DFT-r2SCAN run on Zn2GeSiN4 [P21] finished: Vzz(Ge) = -1.00 ×10²¹ V/m², EFG asymmetry parameter η at the Ge site = 0.99, Ge NQCC (absolute value) = 4.75 MHz, Ge NQR frequency ν_NQR (highest line) = 0.725 MHz, Vzz(Si) = 0.45 ×10²¹ V/m², EFG asymmetry parameter η at the Si site = 0.62